Simulation summary

When a random alloy of CuAl0.9Sc0.1O2 (R-3m) is calculated with r²SCAN, the ΔE_mix is 17.7 meV per atom, the regular-solution interaction parameter is 0.789 eV per shared site, the mass per unit volume is 5.08 g cm⁻³ and the volume in excess of the Vegard's law prediction is 0.0 %.
We ran r²SCAN on a random alloy of (Lu0.875Gd0.125)2O3 (Ia-3) and found that its ΔE_mix is 4.2 meV per atom, its regular-solution interaction parameter is 0.096 eV per shared site, its total spin moment per atom is 0.00 Bohr magnetons per atom, its mass per unit volume is 9.26 g cm⁻³ and its volume in excess of the Vegard's law prediction is 0.0 %.
When a random alloy of In0.208La1.792O3 (Ia-3) is calculated with r²SCAN, the ΔE_mix is 32.3 meV per atom, the regular-solution interaction parameter is 0.866 eV per shared site, the mass per unit volume is 5.97 g cm⁻³ and the volume in excess of the Vegard's law prediction is 0.2 %.
We ran r2SCAN+U on a random alloy of YTi0.875Al0.125O3 (Pnma) and found that its ΔE_mix is 6.7 meV per atom, its regular-solution interaction parameter is 0.306 eV per shared site, its total spin moment per atom is 0.17 Bohr magnetons per atom, its mass per unit volume is 5.28 g cm⁻³ and its volume in excess of the Vegard's law prediction is 0.3 %.
We ran r²SCAN on a random alloy of Ag0.5Cu1.5CdGeS4 (Pmn21) and found that its ΔE_mix is 6.3 meV per atom, its regular-solution interaction parameter is 0.134 eV per shared site, its mass per unit volume is 4.68 g cm⁻³ and its volume in excess of the Vegard's law prediction is -0.2 %.
When a random alloy of Cd0.5Mn0.5Se (P63mc) is calculated with r2SCAN+rVV10, the ΔE_mix is 6.3 meV per atom, the regular-solution interaction parameter is 0.050 eV per shared site, the total spin moment per atom is 0.00 Bohr magnetons per atom, the mass per unit volume is 5.09 g cm⁻³ and the volume in excess of the Vegard's law prediction is 0.2 %.
We ran r2SCAN+rVV10 on a random alloy of MgTeSe (10.4% Se) (P63mc) and found that its ΔE_mix is 5.6 meV per atom, its regular-solution interaction parameter is 0.121 eV per shared site, its mass per unit volume is 3.74 g cm⁻³ and its volume in excess of the Vegard's law prediction is -0.1 %.
We ran r²SCAN on a random alloy of Mo1.5Cr0.5B (I4/mcm) (remark: The cell didn't keep the structure that is given, since the atoms of one kind of site moved 0.13 Å together, so its values are those of a distorted form) and found that its ΔE_mix is 40.5 meV per atom, its regular-solution interaction parameter is 0.324 eV per shared site, its mass per unit volume is 8.71 g cm⁻³ and its volume in excess of the Vegard's law prediction is 1.1 %.
When a random alloy of LuAg3Au (I4/m) is calculated with r²SCAN, the ΔE_mix is -32.6 meV per atom, the regular-solution interaction parameter is -0.217 eV per shared site, the mass per unit volume is 12.42 g cm⁻³ and the volume in excess of the Vegard's law prediction is 0.0 %.
We ran r2SCAN+rVV10 on a random alloy of GeSeTe (12.5% Te) (Pnma) and found that its ΔE_mix is 7.8 meV per atom, its regular-solution interaction parameter is 0.142 eV per shared site, its mass per unit volume is 5.38 g cm⁻³ and its volume in excess of the Vegard's law prediction is 1.2 %.
We ran r²SCAN on a random alloy of Nb0.5Tb0.5B2 (P6/mmm) and found that its ΔE_mix is -40.9 meV per atom, its regular-solution interaction parameter is -0.491 eV per shared site, its mass per unit volume is 7.76 g cm⁻³ and its volume in excess of the Vegard's law prediction is -1.6 %.
When a random alloy of (Ta0.75Ru0.25)2O5 (C2/c) is calculated with r²SCAN, the ΔE_mix is 29.0 meV per atom, the regular-solution interaction parameter is 0.540 eV per shared site, the total spin moment per atom is 0.00 Bohr magnetons per atom, the mass per unit volume is 8.16 g cm⁻³ and the volume in excess of the Vegard's law prediction is 0.6 %.